Computed values

## ordered Mg0.25Hg0.75Te0.25Se0.75 (Cm)
PBEsol results
volume of the conventional unit cell (16 atoms): 475.7 Å³

## La4Ni3O8 (I4/mmm)
HSE06 results
unit cell volume: 408.4 Å³
number of atoms in the cell: 30

## TaNiSi (F-43m)
LAK results
unit-cell volume (12 atoms): 183.8 Å³

## ordered NaCl0.8Br0.2 (C2/m)
HSE06 results
unit cell volume: 468.8 Å³
number of atoms in the cell: 20

## A-type Lu2O3 (P-3m1)
PBEsol results
unit-cell volume: 62.87 Å³
number of atoms in the cell: 5

## CrFe2Ni5 (I4/mmm)
MEAM (force field) results
unit cell volume: 181.2 Å³
number of formula units Z: 2

## GeSi4C5 (P3m1)
GFN1-xTB (tight binding) results
unit cell volume: 114.9 Å³
number of formula units Z: 1
volume per atom: 11.49 Å³

## NaPuO3 (Pnma)
r2SCAN results
unit cell volume (20 atoms): 274.2 Å³

## Hf4Fe2PdPtSb4 (I-4)
r2SCAN results
cell volume V: 475.0 Å³
number of formula units Z: 2

## Ir3Si (Pm-3m)
PBE results
unit cell volume (4 atoms): 56.38 Å³
volume per atom: 14.10 Å³

## In2SbSe (C2/m)
PBEsol results
cell volume (Z = 2): 206.8 Å³

## B1 NaBr
PBEsol results
unit cell volume: 207.0 Å³
number of formula units Z: 4

## gamma'-MoC (P6_3/mmc)
PET-OMat-S (machine-learned potential) results
cell volume V: 83.57 Å³
number of atoms in the cell: 8
volume per atom: 10.45 Å³

## YTiPt6 (P4/mmm)
r2SCAN results
conventional cell volume (8 atoms): 128.9 Å³

## SnTe2 (Pa-3)
PBEsol results
volume of the conventional unit cell (Z = 4): 416.7 Å³

## Zr3ZnAl2 (P4/mmm)
PBEsol results
cell volume (Z = 1): 110.5 Å³
volume per atom: 18.42 Å³

## KYS2 (R3m)
BLYP results
unit cell volume (hexagonal axes): 331.3 Å³
number of atoms in the cell: 12
volume per atom: 27.61 Å³

## Li4CaO (P3m1)
r2SCAN results
conventional cell volume: 361.4 Å³
number of atoms in the cell: 18
volume per atom: 20.08 Å³

## BaCo2O3(CO3) (P1)
r2SCAN+U results
cell volume V: 248.8 Å³
number of atoms in the cell: 20

## Pd3Cu4 (R-3m)
r2SCAN results
conventional cell volume (hexagonal axes, Z = 3): 282.4 Å³

## SrCuCoF7 (C2/c)
r2SCAN results
conventional cell volume (40 atoms): 562.0 Å³
volume per atom: 14.05 Å³

## VMnAl2 (F-43m)
PBEsol results
unit-cell volume (Z = 4): 201.5 Å³

## YC (Cmcm)
MACE-MPA-0 (machine-learned potential) results
unit cell volume: 129.3 Å³
number of atoms in the cell: 8
volume per atom: 16.16 Å³

## HfOsBe2 (P4/mmm)
r2SCAN results
unit cell volume (Z = 1): 51.24 Å³

## Ni2Pd4Cu3Al3 (P3m1)
r2SCAN results
unit cell volume: 156.4 Å³
number of formula units Z: 1

## Cd3Zn3S4Te2 (P3m1)
r2SCAN results
volume of the unit cell: 304.6 Å³
number of atoms in the cell: 12

## Cd4S2SeTe (I-42m)
Stillinger-Weber (force field) results
unit cell volume: 442.6 Å³
number of formula units Z: 2

## AgRuCl6 (R-3)
r2SCAN results
cell volume (hexagonal axes, 24 atoms): 558.0 Å³
volume per atom: 23.25 Å³

## Na2Ge4O9 (Pca2_1)
SevenNet-0 (machine-learned potential) results
unit cell volume (60 atoms): 766.0 Å³

## Cs2Cu2ZrTe4 (C2)
PBEsol results
remark: doubtful: it relaxed to a cell whose proportions differ from the given one's by over 8%
volume of the conventional unit cell: 1177 Å³
number of atoms in the cell: 36
volume per atom: 32.68 Å³

## Zn5S4Te (I-4m2)
PET-OMAD-S (machine-learned potential) results
unit-cell volume (20 atoms): 416.3 Å³

## TiGeN2O (Cc)
CHGNet 0.3.0+D3(BJ) (machine-learned potential) results
volume of the conventional unit cell (Z = 4): 300.1 Å³